{"formula": "C9H12N4O", "sg": "P-1", "xc": "hybrid DFT (HSE06)", "calculated E_g [eV]": 4.74}
{"formula": "LaMg5Ga2", "sg": "Immm, No. 71", "xc": "DFT (r2SCAN)", "bulk elastic modulus [GPa]": 50}